Calculations on orthorhombic Cl6K2V (space group #71) with r2SCAN+U+rVV10 yield a mh* along c of 2.3 m₀, a m*h,a of 3.8 m₀ and a mh* along b of 4.3 m₀.